Simulation summary

At the SCAN level, Rb2NaRhF6 [Fm-3m] (on the lattice of K2NaRhF6) shows an electron effective mass of 1.98 m_e.
According to r2SCAN meta-GGA, Zr6O [R-3] has a density of 6.54 g/cm³, an energy above competing phases of -5 meV/atom, a cohesive energy of 6.16 eV/atom and a states at Fermi level of 0.41 per eV per atom.
At the GLLB-SC level, CdTe shows a theoretical smallest direct gap of 1.451 eV. In experiments on it, the band gap is 1.5 eV (zinc blende).
According to r²SCAN+rVV10, ThPd$_2$ [I4/mmm] has a formation energy of -0.90 eV/atom.
According to r²SCAN+D4, PNH$_3$Cl$_3$ [P2$_1$/m] has a volume of 18.1 Å³/atom.
At the r2SCAN meta-GGA level, Ta$_2$Sn [Cmcm] shows a formation energy of -0.01 eV/atom.
At the PBE+D3(BJ) level, ScOBiS$_2$ [P4/nmm] (remark: doubtful) shows a mean electronic relative permittivity of 14.65 and a long-wavelength refractive index (mean over directions) of 3.827.
At the r2SCAN meta-GGA level, KCa$_2$(HPO$_4$)(H$_2$PO$_4$)$_3$·2H$_2$O [P1] shows a volume of 10.6 Å³/atom.
At the r²SCAN+rVV10 level, In5Sb [Cmmm] shows a magnetic moment of 0.00 μB/atom.
At the r²SCAN+rVV10 level, LiF shows a magnetic moment of 0.00 μB/atom.
According to r2SCAN meta-GGA, α′-Ag$_3$In has a magnetic moment of 0.00 μB/atom.
According to r2SCAN meta-GGA, Fe$_3$O$_4$ [Pmma] has a formation energy of -1.59 eV/atom. Experimentally, Fe3O4 (cubic, Fd-3m) has a formation enthalpy of -1118 kJ/mol.